Simulation summary

r²SCAN run on BaPd2Zn5 [#71] finished: mean Bader basin volume (Ba) = 26.1 Å³, mean Bader basin volume (Pd) = 21.7 Å³, mean Bader basin volume (Zn) = 17.1 Å³
r²SCAN run on Sr3ScRu2O9 [#164] finished: mean Bader basin volume (Sr) = 16.1 Å³, mean Bader basin volume (Sc) = 7.8 Å³, mean Bader basin volume (Ru) = 9.8 Å³, mean Bader basin volume (O) = 12.5 Å³
r2SCAN+rVV10 run on Cs3Tm11Te18 [#12] finished: mean Bader basin volume (Cs) = 41.1 Å³, mean Bader basin volume (Tm) = 16.5 Å³, mean Bader basin volume (Te) = 46.0 Å³
r²SCAN run on Na4CeY3S8 [R-3m] finished: mean Bader basin volume (Na) = 9.5 Å³, mean Bader basin volume (Ce) = 19.8 Å³, mean Bader basin volume (Y) = 14.5 Å³, mean Bader basin volume (S) = 33.8 Å³
r²SCAN run on LaRh6Ge4 [#187] finished: mean Bader basin volume (La) = 19.7 Å³, mean Bader basin volume (Rh) = 16.7 Å³, mean Bader basin volume (Ge) = 13.4 Å³
r²SCAN run on FeNiRh2Pt [#11] finished: mean Bader basin volume (Fe) = 10.1 Å³, mean Bader basin volume (Ni) = 10.7 Å³, mean Bader basin volume (Rh) = 14.6 Å³, mean Bader basin volume (Pt) = 16.6 Å³
r²SCAN run on BaAgGaSn2 [#119] finished: mean Bader basin volume (Ba) = 28.6 Å³, mean Bader basin volume (Ag) = 24.7 Å³, mean Bader basin volume (Ga) = 22.9 Å³, mean Bader basin volume (Sn) = 30.1 Å³
r²SCAN run on BaAu2Ga [#62] finished: mean Bader basin volume (Ba) = 25.5 Å³, mean Bader basin volume (Au) = 27.0 Å³, mean Bader basin volume (Ga) = 17.8 Å³
r2SCAN+rVV10 run on LaIrSb2 [#65] finished: mean Bader basin volume (La) = 22.5 Å³, mean Bader basin volume (Ir) = 25.3 Å³, mean Bader basin volume (Sb) = 26.5 Å³
r²SCAN run on Hf3C2N [#71] finished: mean Bader basin volume (Hf) = 11.0 Å³, mean Bader basin volume (C) = 13.8 Å³, mean Bader basin volume (N) = 12.6 Å³
r2SCAN+U+rVV10 run on CaMnInBr5 [#15] finished: mean Bader basin volume (Ca) = 13.8 Å³, mean Bader basin volume (Mn) = 15.2 Å³, mean Bader basin volume (In) = 33.1 Å³, mean Bader basin volume (Br) = 41.2 Å³
r²SCAN run on Li2Mg3NpS6 [C2/m] finished: mean Bader basin volume (Li) = 3.8 Å³, mean Bader basin volume (Mg) = 5.7 Å³, mean Bader basin volume (Np) = 18.4 Å³, mean Bader basin volume (S) = 30.0 Å³
r²SCAN run on Ba2NiPt6P [#166] finished: mean Bader basin volume (Ba) = 24.9 Å³, mean Bader basin volume (Ni) = 13.4 Å³, mean Bader basin volume (Pt) = 21.8 Å³, mean Bader basin volume (P) = 13.0 Å³
r2SCAN+rVV10 run on C10H11MnO3 [#11] finished: mean Bader basin volume (Mn) = 8.7 Å³, mean Bader basin volume (H) = 6.3 Å³, mean Bader basin volume (C) = 10.0 Å³, mean Bader basin volume (O) = 18.9 Å³
r²SCAN run on Li2HfPd2 [I4/mmm] finished: mean Bader basin volume (Li) = 3.8 Å³, mean Bader basin volume (Hf) = 13.5 Å³, mean Bader basin volume (Pd) = 30.0 Å³
r2SCAN+rVV10 run on C6H24F6N2O2Sn [#12] finished: mean Bader basin volume (N) = 9.1 Å³, mean Bader basin volume (H) = 4.9 Å³, mean Bader basin volume (Sn) = 9.2 Å³, mean Bader basin volume (C) = 9.7 Å³, mean Bader basin volume (O) = 21.0 Å³, mean Bader basin volume (F) = 16.2 Å³